compound & symmetry & functional & remark & net magnetic moment [μB per atom] \\
\hline
cubic RhOs$_3$Si$_4$ & Im$\bar{3}$m, #229 & DFT-r2SCAN & the magnetic order is undecided & 0.00 \\
orthorhombic CuLaBaS$_3$ & Cmcm, #63 & r²SCAN+rVV10 & - & 0.00 \\
hexagonal Au$_3$AcBa$_2$Si$_3$ & P6$_3$/mmc, #194 & r²SCAN+rVV10 & - & 0.00 \\
cubic ZnMgK$_2$F$_6$ & Fm$\bar{3}$m, #225 & r²SCAN+U & - & 0.00 \\